Computed values

compound; space group; theory; remark; result
Er2UCo2; C2/c; r2SCAN; 4f moments left out; "largest atomic moment 0.96 μB; magnetisation 0.12 T; size of the spin polarisation at Fermi level 20 %"
Nb₂VO₃; P4/mmm, #123; r²SCAN+rVV10; the magnetic order is undecided; "largest atomic moment 1.26 μB; magnetisation 0.00 T; size of the spin polarisation at Fermi level 0.00 %; lead of parallel spins over the best other order -1 meV per magnetic atom"
PbLuMn₂Te₈; P4mm, #99; PBEsol; -; "largest atomic moment 3.67 μB; magnetisation 0.00 T; size of the spin polarisation at Fermi level 0.00 %; lead of parallel spins over the best other order -490 meV per magnetic atom"
NaFe₄As₂; R3̄m, #166; r2SCAN; the magnetic order is undecided; "largest atomic moment 2.82 μB; magnetisation 0.00 T; size of the spin polarisation at Fermi level 0.00 %; lead of parallel spins over the best other order -2 meV per magnetic atom"
Zr₂Mn₅Sn₃; I4/mmm, #139; r2SCAN; the magnetic order is undecided; "largest atomic moment 4.03 μB; magnetisation 0.00 T; size of the spin polarisation at Fermi level 0.00 %; lead of parallel spins over the best other order -71 meV per magnetic atom"
CoMoOF5; P1; r²SCAN+U+rVV10; -; "largest atomic moment 2.62 μB; magnetisation 0.00 T; lead of parallel spins over the best other order -13 meV per magnetic atom"
GeV₂S₅; R3̄m, #166; r²SCAN+rVV10; the magnetic order is undecided; "largest atomic moment 1.71 μB; magnetisation 0.31 T; lead of parallel spins over the best other order 1 meV per magnetic atom"
Sr₃ScTiO₆; R3̄c, #167; r2SCAN; the magnetic order is undecided; "largest atomic moment 0.43 μB; magnetisation 0.00 T"
Fe2Co4GaSi; P4/mmm; r2SCAN; -; "largest atomic moment 3.04 μB; magnetisation 1.44 T; size of the spin polarisation at Fermi level 100 %; lead of parallel spins over the best other order 268 meV per magnetic atom"
La5V2O12; C2/m; HSE06; the magnetic order is undecided; "largest atomic moment 0.42 μB; magnetisation 0.00 T; lead of parallel spins over the best other order 0.0 meV per magnetic atom"
Fe3TcO6; R32; r²SCAN+U; -; "largest atomic moment 3.88 μB; magnetisation 0.00 T; lead of parallel spins over the best other order -216 meV per magnetic atom"
YMgFe₂; Pmma, #51; r2SCAN; the magnetic order is undecided; "largest atomic moment 2.88 μB; magnetisation 0.71 T; size of the spin polarisation at Fermi level 25 %; lead of parallel spins over the best other order 0.0 meV per magnetic atom"